DFT results

1. HfTiMoPt [F-43m]: r2SCAN meta-GGA unscreened Drude plasma energy 3.06 eV, lowest plasmon energy 14.60 eV, solar absorptance α_s (opaque) 40 %, luminous transmittance of a 10 nm thick film 17 %, mean imaginary part of the interband dielectric function from 800 to 2500 nm 46